Computed values

HISS gives As4Rh4STe3 [Cm, No. 8] a volume of the unit cell of 460.6 Å³, a number of formula units Z of 2 and a volume per atom of 19.19 Å³.